Computed values

tetragonal Hf₂Ni₂SnGe [#115] by PET-OMAD-S (machine-learned potential) => shear modulus (Hill average) 73.23 GPa, Young's modulus (Hill average) 186.7 GPa, highest zone-centre vibration of the computed cell 251.0 cm⁻¹, energy of mixing from HfNiSn and HfNiGe in the F-43m structure 23.27 meV/atom, Poisson's ratio (Hill average) 0.275, longitudinal speed of sound in a polycrystal 4.707 km/s
trigonal ScCuS₂ [#156] by DFT (PBEsol) => static permittivity 20
rutile SnO₂ [#136], +3% biaxial strain in the (001) plane by PBE+D3(BJ) => energy relative to the unstrained cell 17.47 meV/atom, mean in-plane stress, positive in tension 7.353 GPa
tetragonal LiLaBi₂ [#129] by r²SCAN+rVV10 => computed band gap 0.0 eV